Simulation summary

r²SCAN run on monoclinic HfNZr4 [No. 15], (11-3) surface finished: electron work function = 3.31 eV
r²SCAN run on orthorhombic Ca2LaRh [No. 63], (001) surface, Ca-terminated, with LaRh beneath finished: electron work function = 2.57 eV
r²SCAN run on cubic NY3Zn [No. 221], (210) surface, Y2N-terminated, with YZn beneath finished: electron work function = 2.62 eV
r²SCAN run on orthorhombic B4V3 [No. 71], (112) surface finished: electron work function = 4.72 eV
r²SCAN run on orthorhombic DyN2Ta [No. 62], (010) surface finished: electron work function = 3.47 eV
DFT-LDA run on tetragonal CaCd2Cu9 [No. 127], (100) surface, 8.3 Å thick layer finished: electron work function = 4.47 eV
r²SCAN run on tetragonal Cu2Ge2Pr [No. 139], (100) surface, 4.1 Å thick layer finished: electron work function = 3.97 eV
r²SCAN run on Ni8Pd [I4/mmm], (100) surface, ending in 3 Ni over Ni2Pd finished: electron work function = 4.30 eV
r2SCAN+SOC run on tetragonal Hf5InRu4 [No. 123], (110) surface, 6.7 Å thick layer finished: electron work function = 4.35 eV
r2SCAN+rVV10 run on orthorhombic CdCu2GeSe2Te2 [No. 42], (010) surface, CdGeSe2-terminated, with Te beneath finished: electron work function = 5.20 eV
r²SCAN run on tetragonal CuIrZn2 [No. 123], (001) surface, terminated by a half layer of Zn, with IrCu beneath finished: electron work function = 4.05 eV
r²SCAN run on tetragonal Cu2PtSc [No. 139], (112) surface finished: electron work function = 4.20 eV
r²SCAN run on tetragonal Cr2Si2Y [No. 139], (103) surface, Cr-terminated, with Si beneath finished: electron work function = 3.94 eV
r²SCAN run on Fe2Cd [Fd-3m], (111) surface finished: electron work function = 3.92 eV
r²SCAN run on tetragonal Cu2Ga7Ru [No. 128], (103) surface finished: electron work function = 4.35 eV
DFT-LDA run on YPbSnGe [Cmcm], (081) surface finished: electron work function = 4.23 eV